First-principles data

BaSi3 [P6_3/mmc]; r2SCAN; ρ: 3.92 g/cm³; signed distance to the hull of all other phases (positive above): 116 meV per atom; cohesive energy per atom: 4.24 eV/atom; density of states at the Fermi level: 0.34 per eV per atom
ScPtAs [F-43m]; r2SCAN; ρ: 9.08 g/cm³; signed distance to the hull of all other phases (positive above): 16 meV per atom; cohesive energy per atom: 5.45 eV/atom; density of states at the Fermi level: 0.00 per eV per atom